Computed values

Q: What does rVV10 give for tin monoxide (SnO) (#62)?
A: The volume of the unit cell (8 atoms) is 158.4 Å³ and the volume per atom is 19.80 Å³.

Task: estimate the r2SCAN meta-GGA result for CoPaUS4 (P-1).
Answer: conventional cell volume 298.6 Å³ and number of formula units Z 2